DFT results

Crystal  Space group  Theory  Result
Au2HgSiS2Se2  Fmm2, orthorhombic  HSE06  cell volume 759.7 Å³; number of atoms in the cell 32
GeSiCSn  Pmn21  SevenNet-l3i5 (machine-learned potential)  cell volume (Z = 2) 138.5 Å³
Ba2YGaTe5  Cmc21, orthorhombic  r2SCAN+rVV10  cell volume (36 atoms) 1274 Å³; volume per atom 35.40 Å³
WSe3  C2/m  PBEsol  cell volume 359.8 Å³; number of atoms in the cell 16
YZnSn  Imma, orthorhombic  PBEsol  cell volume (12 atoms) 257.5 Å³
HgGeI2  R3m  r2SCAN+rVV10  cell volume (hexagonal axes) 429.4 Å³; number of formula units Z 3
Zn2SeTe  I-42d  r2SCAN+D3(BJ)+SOC  cell volume (16 atoms) 401.4 Å³
Sc4Fe3Ga16  P4/mmm, tetragonal  r²SCAN  cell volume (Z = 1) 374.7 Å³
low-temperature orthorhombic La2CuO4  -  r2SCAN+U  cell volume 383.3 Å³; number of atoms in the cell 28
Cd4SeS3  Pmn21  HSEsol  cell volume 406.6 Å³; number of formula units Z 2
RbCsAg2Te2  C2/m, monoclinic  PBEsol  cell volume (12 atoms) 415.6 Å³; volume per atom 34.63 Å³
Ni8Bi2P  Immm, orthorhombic  r²SCAN  cell volume 294.5 Å³; number of atoms in the cell 22
K2CaMgAs2  P-4m2, tetragonal  r²SCAN  cell volume (6 atoms) 179.2 Å³
Ti3GeO8  Cmmm, orthorhombic  HSEsol  cell volume 236.4 Å³; number of formula units Z 2
NaMgP  P4/nmm, tetragonal  r²SCAN  cell volume (Z = 2) 130.0 Å³; volume per atom 21.66 Å³
Fe2CoRu5Ga8  I4/mmm  PBEsol  cell volume (32 atoms) 409.0 Å³; volume per atom 12.78 Å³
VWCl5  Cm, monoclinic  r2SCAN+U  cell volume 342.3 Å³; number of formula units Z 2
KO3Br  R3m, rhombohedral  PBE  cell volume (hexagonal axes, Z = 3) 277.0 Å³
BeSiN2  P-6m2, hexagonal  LDA  cell volume 36.99 Å³; number of atoms in the cell 4; volume per atom 9.246 Å³
Cs2PbCl3I3  R3m, rhombohedral  PET-OMat-S (machine-learned potential)  cell volume (hexagonal axes) 1181 Å³; number of formula units Z 3; volume per atom 43.76 Å³
Cs2SnPCl  P-6m2  PBEsol  cell volume (5 atoms) 203.4 Å³; volume per atom 40.68 Å³
Ni2Ge  P-62m, hexagonal  LDA  cell volume (Z = 3) 100.8 Å³
CaZnOS  P63mc, hexagonal  r²SCAN  cell volume (8 atoms) 138.0 Å³
Sc2HgIn  Fm-3m, cubic  SevenNet-0 (machine-learned potential)  cell volume (Z = 4) 359.4 Å³